r²SCANh run on NaCu3Mg2Ru2O12 [Pn-3] finished: unit-cell volume = 397.2 Å³, number of formula units Z = 2
PET-OMAD-S (machine-learned potential) run on SnSi9 [I-4] finished: unit cell volume = 423.5 Å³, number of formula units Z = 2, volume per atom = 21.18 Å³
r2SCAN meta-GGA run on Na₂LiSb [P6₃/mmc] finished: unit cell volume = 205.7 Å³, number of formula units Z = 2
DFT (PBE) run on LaSiGeTaO8 [I-4m2] finished: unit cell volume (Z = 2) = 303.5 Å³, volume per atom = 12.65 Å³
DFT (PBEsol) run on MgZn₃Se₂Te₂ [P3m1] finished: cell volume V = 418.4 Å³, number of formula units Z = 2
PET-OMAD-S (machine-learned potential) run on Pt₂Ga₃ [P3̄m1] finished: volume of the unit cell (Z = 1) = 81.35 Å³, volume per atom = 16.27 Å³
DFT (PBEsol) run on HfNbZn2 [Fm-3m] finished: cell volume V = 263.0 Å³, number of atoms in the cell = 16, volume per atom = 16.44 Å³
r2SCAN meta-GGA run on NdCrO₄Cl [C2/m] finished: unit cell volume (Z = 4) = 486.9 Å³